Simulation summary

Compound, Space group, System, Theory, Calculated energy gap at the surface [eV]
LaTiSbO6, P312, "(2-1-12) surface, ending in O over 2 O", r2SCAN, 2.77